[HSE06 + SOC] InAlAs (In fraction 0.9375)–InAsP (P fraction 0.1875) heterointerface, coherently strained to (110)-oriented InAs0.8125P0.1875: CBO (second layer − the first layer) = -0.003 eV, VBO (first layer − the second layer) = 0.047 eV, calculated bandgap of the first layer = 0.440 eV, calculated bandgap of the second layer = 0.484 eV
[HSE06 + SOC] ZnMgSe (Zn fraction 0.1875)–CdSSe (Se fraction 0.25) heterointerface, coherently strained to (001)-oriented InP: CBO (second layer − the first layer) = -1.092 eV, VBO (first layer − the second layer) = -0.279 eV, calculated bandgap of the first layer = 3.220 eV, calculated bandgap of the second layer = 1.848 eV
[HSE06 + SOC] SiSn (Sn fraction 0.125)–Si0.28125Ge0.65625Sn0.0625 heterointerface, coherently strained to (001)-oriented Si0.25Ge0.75: CBO (second layer − the first layer) = 0.393 eV, VBO (first layer − the second layer) = -0.353 eV, calculated bandgap of the first layer = 0.768 eV, calculated bandgap of the second layer = 0.808 eV
[HSE06 + SOC] In0.125Al0.125Ga0.75As0.125P0.875/GaAs on GaAs(110): CBO (second layer − the first layer) = -0.252 eV, VBO (first layer − the second layer) = -0.391 eV, calculated bandgap of the first layer = 1.947 eV, calculated bandgap of the second layer = 1.304 eV
[HSE06 + SOC] AlGaAs (Al fraction 0.8125)–InGaAs (In fraction 0.0625) heterointerface, coherently strained to (001)-oriented Al0.75Ga0.25As: CBO (second layer − the first layer) = -0.300 eV, VBO (first layer − the second layer) = -0.500 eV, calculated bandgap of the first layer = 1.983 eV, calculated bandgap of the second layer = 1.183 eV
[HSE06 + SOC] Zn0.5625Mg0.4375S0.6875Te0.3125–HgMgS (Hg fraction 0.5) heterointerface, coherently strained to (110)-oriented GaAs: CBO (second layer − the first layer) = -0.978 eV, VBO (first layer − the second layer) = 0.634 eV, calculated bandgap of the first layer = 2.351 eV, calculated bandgap of the second layer = 2.008 eV
[HSE06 + SOC] AlGaSb (Al fraction 0.25)–InGaSb (In fraction 0.0625) heterointerface, coherently strained to (001)-oriented GaSb: CBO (second layer − the first layer) = -0.246 eV, VBO (first layer − the second layer) = -0.134 eV, calculated bandgap of the first layer = 0.880 eV, calculated bandgap of the second layer = 0.499 eV
[HSE06 + SOC] InGaN (In fraction 0.25)–GaN heterointerface, coherently strained to (10−10)-oriented GaN: CBO (second layer − the first layer) = 0.589 eV, calculated bandgap of the first layer = 2.429 eV, calculated bandgap of the second layer = 3.222 eV
[HSE06 + SOC] SiGe (Ge fraction 0.5625)–SiGe (Ge fraction 0.96875) heterointerface, coherently strained to (001)-oriented Si: CBO (second layer − the first layer) = 0.178 eV, VBO (first layer − the second layer) = -0.429 eV, calculated bandgap of the first layer = 0.733 eV, calculated bandgap of the second layer = 0.483 eV
[a dielectric-dependent hybrid + SOC] SrTiO3–Ba0.5Sr0.5GeO3 heterointerface, coherently strained to (001)-oriented SrTiO3 (remark: this method failed a lab check: barrier for electrons): CBO (second layer − the first layer) = -2.069 eV
[HSE06 + SOC] AlGaN (Al fraction 0.5)–AlGaN (Al fraction 0.625) heterointerface, coherently strained to (0001)-oriented Al0.5Ga0.5N: CBO (second layer − the first layer) = 0.177 eV, calculated bandgap of the first layer = 4.297 eV, calculated bandgap of the second layer = 4.548 eV